{"compound": "rubidium niobium oxide RbNbO3", "space_group": "C2/m", "method": "DFT (r2SCAN)", "unit cell volume [Å³]": 666.4, "number of formula units Z": 8}
{"compound": "ThSi2-type BaGe2", "method": "DFT (LDA)", "unit-cell volume [Å³]": 317.5, "number of formula units Z": 4, "volume per atom [Å³]": 26.46}
{"compound": "WIr2Co", "space_group": "Cmcm", "method": "MACE-MPA-0 (machine-learned potential)", "unit-cell volume (Z = 4) [Å³]": 220.1}
{"compound": "cesium tungsten iodide Cs2WI6", "space_group": "Fm-3m", "method": "DFT (PBEsol)", "unit cell volume (Z = 4) [Å³]": 1419}
{"compound": "ScH", "space_group": "P-3m1", "method": "DFT (r2SCAN)", "cell volume (4 atoms) [Å³]": 52.80}
{"compound": "Rb2(SH)Br", "space_group": "P21/m", "method": "r2SCAN+rVV10", "volume of the unit cell (10 atoms) [Å³]": 313.5, "volume per atom [Å³]": 31.35}
{"compound": "Li2VOF5", "space_group": "Imm2", "method": "r2SCAN+rVV10", "conventional cell volume (Z = 2) [Å³]": 230.0, "volume per atom [Å³]": 12.78}
{"compound": "potassium iron oxide K3FeO3", "space_group": "C2/m", "method": "DFT (r2SCAN)", "cell volume V (Z = 4) [Å³]": 495.9, "volume per atom [Å³]": 17.71}
{"compound": "barium gold arsenide BaAuAs", "space_group": "I41md", "method": "DFT (r2SCAN)", "conventional cell volume (12 atoms) [Å³]": 329.4}
{"compound": "Sr6AgPt intermetallic", "space_group": "P3", "method": "DFT (r2SCAN)", "unit cell volume [Å³]": 1086, "number of formula units Z": 3}
{"compound": "CaPd2Pb intermetallic", "space_group": "Immm", "method": "MACE-MPA-0 (machine-learned potential)", "conventional cell volume [Å³]": 164.9, "number of atoms in the cell": 8}
{"compound": "TbTmS2Br2", "space_group": "Pmm2", "method": "r2SCAN+rVV10", "unit cell volume [Å³]": 171.5, "number of atoms in the cell": 6}
{"compound": "GeBiSbS4", "space_group": "I-4m2", "method": "optB88-vdW", "cell volume (Z = 2) [Å³]": 340.5}
{"compound": "orthorhombic perovskite LaGaO3", "method": "BEEF-vdW", "conventional cell volume [Å³]": 247.0, "number of formula units Z": 4}
{"compound": "BaSrSiS4", "space_group": "P21/c", "method": "DFT (r2SCAN)", "cell volume V (Z = 4) [Å³]": 705.0, "volume per atom [Å³]": 25.18}
{"compound": "zirconium niobium tin antimonide Zr3Nb3SnSb", "space_group": "R3", "method": "DFT (PBEsol)", "unit cell volume (hexagonal axes) [Å³]": 472.5, "number of atoms in the cell": 24, "volume per atom [Å³]": 19.69}
{"compound": "SrYZn10 intermetallic", "space_group": "Pmmm", "method": "DFT (r2SCAN)", "cell volume (Z = 1) [Å³]": 207.8}
{"compound": "LaAgSn2O6", "space_group": "Pmn21", "method": "DFT (r2SCAN)", "unit-cell volume [Å³]": 259.4, "number of atoms in the cell": 20}
{"compound": "cristobalite-type GeO2", "space_group": "P41212", "method": "SCAN", "unit cell volume [Å³]": 174.0, "number of formula units Z": 4}
{"compound": "TaNb3BC3", "space_group": "Cm", "method": "DFT (r2SCAN)", "unit cell volume (Z = 2) [Å³]": 176.4}
{"compound": "potassium sodium lithium bromide KNaLiBr3", "space_group": "P21/m", "method": "r2SCAN+rVV10", "volume of the conventional unit cell [Å³]": 345.2, "number of atoms in the cell": 12, "volume per atom [Å³]": 28.77}
{"compound": "barium strontium hafnium selenide BaSrHfSe4", "space_group": "Pm", "method": "DFT (r2SCAN)", "volume of the conventional unit cell (Z = 2) [Å³]": 454.4}
{"compound": "Ta2CO", "space_group": "P-3m1", "method": "DFT (LDA)", "cell volume (8 atoms) [Å³]": 87.54}
{"compound": "SrPb2Sn intermetallic", "space_group": "P4/mmm", "method": "DFT (PBEsol)", "unit cell volume (Z = 1) [Å³]": 117.0}